Calculated properties

Compound & Space group & Functional & Ordinary refractive index at 589 nm & Refractive index for 589 nm light polarised parallel to the c-axis \\
\hline
trigonal TaTlTeO6 & P312 & r2SCAN shifted to the HSE06 gap & 2.03 & 1.97 \\